First-principles data

formula; symmetry; case; theory; remark; result
ordered GaAl2O5; Pnnm, No. 58; -; r²SCAN; -; "number of electrons in occupied 2p states per O atom 5.0; mean energy of the filled oxygen 2p states measured from the valence band edge -2.65 eV"
Zr4C3P; R-3m; neutral N interstitial, 32-atom cell, from the pure elements; vdW-DF3-opt1; doubtful: it includes the strain energy of another functional's geometry; formation energy 1.35 eV